Calculated properties

r2SCANh run on Ba2BN2H (No. 63) finished: conventional cell volume = 463.2 Å³, number of formula units Z = 4